NaCl-type SrS, (001) in-plane biaxial strain of -1.5%
functional: r²SCAN
remark: doubtful
electron effective mass: 0.41 m₀